First-principles data

[PET-OMat-S (machine-learned potential)] NiAs-type SnCu in P63/mmc: unit-cell volume (Z = 2) = 77.63 Å³, volume per atom = 19.41 Å³
[DFT (r2SCAN)] GaVZr in Pnma: unit cell volume (Z = 4) = 211.3 Å³
[DFT (PBEsol)] VRh in P4/mmm: volume of the conventional unit cell (Z = 1) = 26.38 Å³
[DFT (PBEsol)] Ta5Zn3 in I4/mcm: unit cell volume (32 atoms) = 514.9 Å³
[HSE12s] AgPt8 in I4/mmm: unit cell volume = 274.1 Å³, number of atoms in the cell = 18
[TPSS] cubic boron monoarsenide: cell volume V = 111.2 Å³, number of formula units Z = 4
[DFT (r2SCAN)] KRbAg2ZrTe4 in P2: unit cell volume = 314.7 Å³, number of atoms in the cell = 9
[DFT (PBEsol)] InNaF2 in R-3m: unit cell volume (hexagonal axes, 12 atoms) = 181.8 Å³, volume per atom = 15.15 Å³
[DFT (PBE)] SnCd3S2Se2 in P3m1: unit cell volume = 236.3 Å³, number of atoms in the cell = 8
[DFT (r2SCAN)] In2RhCo in Fm-3m: unit cell volume (Z = 4) = 257.4 Å³
[r2SCAN+rVV10] C15H7BBr4F2N2 in C2/c: volume of the unit cell = 1613 Å³, number of formula units Z = 4
[DFT (r2SCAN)] AlIn4P3Sb2 in I-4m2: conventional cell volume = 564.2 Å³, number of formula units Z = 2